DFT results

PBEsol predicts that TaAgGa$_2$ (P4/mmm) has a cell volume V of 63.22 Å³ and a number of formula units Z of 1.
r²SCAN+D3(BJ) gives Mo3S5Te (Cm) a cell volume V of 346.4 Å³, a number of atoms in the cell of 18 and a volume per atom of 19.25 Å³.
r2SCAN predicts that calcium boride (Pm$\bar{3}$m) has a cell volume V of 70.77 Å³, a number of atoms in the cell of 7 and a volume per atom of 10.11 Å³.
r2SCAN predicts that La$_3$Ni$_2$Au$_2$ (C2/m) has a cell volume V of 335.4 Å³, a number of atoms in the cell of 14 and a volume per atom of 23.96 Å³.
r2SCAN gives Sc$_{17}$TaMo$_2$TcO$_{36}$ (P1) a cell volume V of 644.1 Å³, a number of formula units Z of 1 and a volume per atom of 11.30 Å³.
PET-OMat-S (machine-learned potential) predicts that ScIn2N3 (Immm) has a cell volume V (Z = 2) of 150.8 Å³.
r2SCAN gives ZnScF$_5$ (C2/c) a cell volume V of 375.5 Å³ and a number of atoms in the cell of 28.
r²SCAN+U gives TbCrO4 (P21/c) a cell volume V of 297.8 Å³ and a number of formula units Z of 4.
PBE+U predicts that Li$_3$TmV$_4$O$_{12}$ (P1) has a cell volume V (Z = 1) of 200.0 Å³.
r2SCAN gives VNi$_5$Pt$_6$ (Cmmm) a cell volume V of 317.3 Å³ and a number of formula units Z of 2.
r²SCAN+rVV10 predicts that ScTeCl (Cmcm) has a cell volume V (12 atoms) of 332.2 Å³.
r2SCAN gives MgAl4 (I4/m) a cell volume V of 170.5 Å³ and a number of formula units Z of 2.
r2SCAN gives Zr$_3$Mo$_4$Ge$_2$Si$_2$ (Immm) a cell volume V of 375.8 Å³ and a number of formula units Z of 2.
MACE-MPA-0+D3(BJ) (machine-learned potential) gives In$_6$PSb$_5$ (Pmm2) a cell volume V (12 atoms) of 396.3 Å³ and a volume per atom of 33.03 Å³.
HISS gives TiV4Mo (Cmmm) a cell volume V of 167.2 Å³, a number of atoms in the cell of 12 and a volume per atom of 13.94 Å³.
r2SCAN predicts that YSc$_2$AlN$_4$ (I4/mmm) has a cell volume V of 186.4 Å³ and a number of formula units Z of 2.
r2SCAN predicts that Pb$_3$Sn$_2$S$_2$Se$_3$ (R3m) has a cell volume V (hexagonal axes, 30 atoms) of 823.7 Å³.
PBE predicts that Cs$_2$NiO$_2$ (I4/mmm) has a cell volume V of 275.0 Å³ and a number of formula units Z of 2.
PBEsol predicts that ZnPd3Cu4 (Im-3m) has a cell volume V of 205.5 Å³, a number of atoms in the cell of 16 and a volume per atom of 12.84 Å³.
r2SCAN predicts that Be5Mn2Cr2S9 (I-4m2) has a cell volume V (36 atoms) of 610.9 Å³.
PBEsol predicts that Cs$_2$SnPbBr$_3$Cl$_3$ (Pmmm) has a cell volume V (10 atoms) of 370.5 Å³ and a volume per atom of 37.05 Å³.
PBEsol gives ScCa$_2$TaO$_6$ (Pmm2) a cell volume V of 130.4 Å³ and a number of formula units Z of 1.
PET-OMat-S (machine-learned potential) predicts that CoNiGe (P3m1) has a cell volume V of 70.13 Å³, a number of formula units Z of 2 and a volume per atom of 11.69 Å³.
r²SCAN+rVV10 predicts that C$_{14}$H$_{15}$N$_3$ (Cc) has a cell volume V of 1130 Å³ and a number of formula units Z of 4.
r2SCAN predicts that body-centered tetragonal zinc monoxide has a cell volume V of 98.72 Å³ and a number of atoms in the cell of 8.
PBE gives IrNi3Si4 (Pm) a cell volume V of 103.1 Å³ and a number of formula units Z of 1.
PET-OMAD-S (machine-learned potential) predicts that Al2PAs (Pm) has a cell volume V of 86.50 Å³ and a number of formula units Z of 1.
PBE+D3(BJ) predicts that Zn$_2$SeTe (P3m1) has a cell volume V of 102.7 Å³ and a number of formula units Z of 1.
r²SCAN+D4 predicts that In$_3$Ga$_2$P$_2$Sb$_3$ (R3m) has a cell volume V (hexagonal axes) of 857.4 Å³ and a number of formula units Z of 3.
PET-OMat-S (machine-learned potential) gives TiMo$_4$Al (C2/m) a cell volume V of 188.7 Å³ and a number of atoms in the cell of 12.
LDA predicts that CaInAlCl$_6$ (P312) has a cell volume V (Z = 1) of 239.2 Å³ and a volume per atom of 26.58 Å³.
PET-MAD-S 1.6 (machine-learned potential) gives FrLi3S2 (P-3m1) a cell volume V of 201.0 Å³ and a number of atoms in the cell of 6.